Simulation summary

Calculations on Sr2ZnTe2F2 (P-4m2) with mBEEF yield a cell volume V (7 atoms) of 172.4 Å³.
Calculations on Al2SbBi (I-42d) with PET-OMAD-S (machine-learned potential) yield a unit-cell volume of 487.6 Å³ and a number of atoms in the cell of 16.
With LDA, we obtain for Sr2PbSnO6 (Fm-3m) a volume of the conventional unit cell (40 atoms) of 562.3 Å³.
With SevenNet-l3i5 (machine-learned potential), we obtain for Mg2ZrTiPt4Bi4 (I-4) a volume of the unit cell of 550.6 Å³ and a number of formula units Z of 2.
Calculations on In2SnBi2 (C2/m) with MS-B86bl yield a unit cell volume of 579.7 Å³ and a number of atoms in the cell of 20.
Calculations on Zn5S3SeTe (R3m) with PET-OMat-S (machine-learned potential) yield a cell volume (hexagonal axes) of 678.9 Å³ and a number of atoms in the cell of 30.
With r2SCAN, we obtain for BePb3S4 (R-3m) a unit cell volume (hexagonal axes) of 546.2 Å³ and a number of formula units Z of 3.
With PBEsol, we obtain for YCuZnAl (R3m) a cell volume V (hexagonal axes) of 217.0 Å³, a number of formula units Z of 3 and a volume per atom of 18.08 Å³.